1. Li2SrTa2S7 (I4/mmm): PET-MAD-S 1.6 (machine-learned potential) unit cell volume (24 atoms) 481.9 Å³
2. tetragonal HgRb<sub>2</sub>GeSe<sub>4</sub> (I-42m, tetragonal): LDA unit cell volume (Z = 2) 441.4 Å³
3. monoclinic HfH<sub>2</sub>Se<sub>2</sub> (C2/m, monoclinic): rVV10 unit cell volume 211.7 Å³, number of formula units Z 2
4. monoclinic La<sub>4</sub>N<sub>3</sub>H<sub>3</sub> (P2/m, monoclinic): PBEsol conventional cell volume 168.1 Å³, number of formula units Z 1